{"compound": "a-La2O3", "system": "Se atom occupying an O site (Se_O), mean over sites", "method": "HSE06", "remark": "this method missed its lab check; a learned potential made the glass; often inside a band", "ε_vert(+1→+2) − E_VBM [eV]": -0.02, "E_CBM − ε_vert(+1→+2) [eV]": 4.72}
{"compound": "a-HfO2", "system": "Ru at an interstitial site (Ru_i), mean over sites", "method": "HSE06", "remark": "this method missed its lab check; a learned potential made the glass", "ε_vert(+2→+3) − E_VBM [eV]": 0.87, "E_CBM − ε_vert(+2→+3) [eV]": 4.75, "ε_vert(+2→+1) − E_VBM [eV]": 4.58, "E_CBM − ε_vert(+2→+1) [eV]": 1.04, "ε_vert(+1→+2) − E_VBM [eV]": 1.86, "E_CBM − ε_vert(+1→+2) [eV]": 3.76}
{"compound": "a-ZrO2", "system": "Rh atom occupying a Zr site (Rh_Zr), mean over sites", "method": "HSE06", "remark": "this method missed its lab check; a learned potential made the glass", "ε_vert(-1→0) − E_VBM [eV]": 1.04, "E_CBM − ε_vert(-1→0) [eV]": 4.16, "ε_vert(-1→-2) − E_VBM [eV]": 5.04, "E_CBM − ε_vert(-1→-2) [eV]": 0.16, "ε_vert(-2→-1) − E_VBM [eV]": 1.88, "E_CBM − ε_vert(-2→-1) [eV]": 3.33}
{"compound": "a-Al2SiO5", "system": "C atom occupying a Si site (C_Si), mean over sites", "method": "HSE06", "remark": "this method missed its lab check; a learned potential made the glass; HSE06 spreads holes too much in silica; often inside a band", "ε_vert(-1→-2) − E_VBM [eV]": 7.02, "E_CBM − ε_vert(-1→-2) [eV]": -1.28}
{"compound": "a-SiO2", "system": "Cu at an interstitial site (Cu_i), mean over sites", "method": "HSE06", "remark": "this method missed its lab check; a learned potential made the glass; HSE06 spreads holes too much in silica", "ε_vert(0→-1) − E_VBM [eV]": 7.37, "E_CBM − ε_vert(0→-1) [eV]": 0.12, "ε_vert(-1→0) − E_VBM [eV]": 3.79, "E_CBM − ε_vert(-1→0) [eV]": 3.70}
{"compound": "amorphous HfSiO4", "system": "interstitial Cu, mean over sites", "method": "HSE06", "remark": "this method missed its lab check; a learned potential made the glass", "ε_vert(+2→+1) − E_VBM [eV]": 2.97, "E_CBM − ε_vert(+2→+1) [eV]": 2.97, "ε_vert(0→+1) − E_VBM [eV]": 2.51, "E_CBM − ε_vert(0→+1) [eV]": 3.43, "ε_vert(0→-1) − E_VBM [eV]": 5.54, "E_CBM − ε_vert(0→-1) [eV]": 0.40}
{"compound": "a-TiO2", "system": "Au at an interstitial site (Au_i), mean over sites", "method": "HSE06", "remark": "this method missed its lab check; a learned potential made the glass; only 1 of 6 sites gave a value", "ε_vert(0→+1) − E_VBM [eV]": 2.50, "E_CBM − ε_vert(0→+1) [eV]": 1.69, "ε_vert(0→-1) − E_VBM [eV]": 4.07, "E_CBM − ε_vert(0→-1) [eV]": 0.11}